Formula; Space group; Functional; Lowest optical phonon at the zone centre (negative if imaginary) [cm⁻¹]; Mean linear thermal expansion coefficient at 300 K [10⁻⁶/K]; Mean Grüneisen parameter at 300 K; Heat capacity at constant pressure at 300 K [J/(mol K)]; Entropy at 298.15 K [J/(mol K)]
MoGe; P4/nmm, tetragonal; PBEsol; 164.8; 7.895; 1.831; 47.44; 57.92